Simulation summary

According to SevenNet-l3i5 (machine-learned potential), Sn2Ge5Si in P3m1 has a unit cell volume of 209.9 Å³, a number of formula units Z of 1 and a volume per atom of 26.24 Å³.
According to CHGNet 0.3.0 (machine-learned potential), NaPF6 in Fm-3m has a conventional cell volume of 490.6 Å³ and a number of formula units Z of 4.